AlNaS2 (space group I-42d) was studied in HSEsol, where its cell volume V (Z = 4) equals 354.9 Å³.
CuAl2AsSe2 (space group I-4m2) was studied in r2SCAN+rVV10, where its cell volume V equals 261.7 Å³ and its number of atoms in the cell equals 12.
CdGePBi (space group I212121) was studied in HSE, where its cell volume V (16 atoms) equals 446.5 Å³.
Pt (space group Fm-3m) was studied in r²SCAN, where its cell volume V (4 atoms) equals 61.16 Å³ and its volume per atom equals 15.29 Å³.